Ni₂O₆TeTl₂ [C2/m] was studied in r²SCAN+U, where its mean Bader basin volume (Tl) equals 25.4 Å³, its mean Bader basin volume (Ni) equals 9.2 Å³, its mean Bader basin volume (Te) equals 8.8 Å³ and its mean Bader basin volume (O) equals 13.2 Å³. Within r2SCAN, Ni2Zn5 [P4/mbm] is found to have a mean Bader basin volume (Ni) of 12.5 Å³ and a mean Bader basin volume (Zn) of 13.3 Å³. Within r²SCAN+rVV10, Se₂Ti [P6₃mc] is found to have a mean Bader basin volume (Ti) of 9.5 Å³ and a mean Bader basin volume (Se) of 28.9 Å³. Fe₃MnP₂ [Pmc2₁] was studied in r2SCAN, where its mean Bader basin volume (Mn) equals 9.8 Å³, its mean Bader basin volume (Fe) equals 10.1 Å³ and its mean Bader basin volume (P) equals 14.0 Å³.